Calculated properties

Crystal & Space group & Case & Theory & Calculated minimum direct band gap [eV] & experimental value \\
\hline
trigonal CsPbInCl₆ & P312 & ε_[112̄0] = -1.6%, uniaxial & MS1 & 4.066 & - \\
monoclinic Rb₂TeBr₃Cl₃ & Cm & - & DFT-HSE06 & 3.284 & - \\
hexagonal CaO & P6₃/mmc & biaxially strained by +1.5% in the (0001) plane, cell otherwise fixed & DFT-r2SCAN & 3.874 & unstrained CaO (NaCl structure, Fm-3m): smallest direct gap 6.88 eV (2 K, at X) \\
orthorhombic ordered RbKSe₀.₅S₀.₅ & Pmn2₁ & biaxially strained by +1% in the (010) plane, cell otherwise fixed & CAM-B3LYP & 5.636 & - \\
trigonal HfSnS₄ & P3m1 & +1.5% (0001) biaxial strain & evGW0@r2SCAN & 2.965 & - \\
rhombohedral CsLuSSe & R3m & - & DFT (LDA) & 2.096 & - \\
luzonite-type In₀.₂₅Ga₀.₇₅P & - & - & PBEsol0 & 2.707 & - \\
orthorhombic B₃P₂Sb & Imm2 & under an applied pressure of 2 GPa & r2SCANh & 1.467 & - \\